Simulation summary

| crystal | symmetry | functional | maximum hole effective mass over all directions [m0] | DOS effective mass m*<sub>DOS</sub> (holes) [m0] | effective density of states for holes at T = 300 K [cm^-3] |
|---|---|---|---|---|---|
| tetragonal AgCuHgGeSe<sub>4</sub> | I-4 | HSE06 with spin–orbit coupling | 0.70 | 0.84 | 1.9e+19 |
| Ag6GeO4(SO4) | I41/amd | HSE06 with spin–orbit coupling | 2.0 | 1.3 | 3.8e+19 |
| tetragonal AgIn<sub>3</sub>Sb<sub>2</sub>Te<sub>2</sub> | P-4m2 | HSE06 with spin–orbit coupling | 0.43 | 0.33 | 4.8e+18 |